Computed values

formula & space group & method & result \\
\hline
Sc$_2$CuAgSe$_4$ & Cm, No. 8 & GGA-PBEsol & cell volume 339.2 Å³; number of atoms in the cell 16 \\
CsCuO & I4/mmm, No. 139 & vdW-DF3-opt1 & unit-cell volume (Z = 8) 559.3 Å³; volume per atom 23.30 Å³ \\
YRhP & I4$_1$md, No. 109 & PET-OMat-S (machine-learned potential) & volume of the conventional unit cell (12 atoms) 225.2 Å³; volume per atom 18.76 Å³ \\
Sc2Ti2BiSb & Cmmm & MACE-MPA-0 (machine-learned potential) & unit cell volume (Z = 4) 516.9 Å³ \\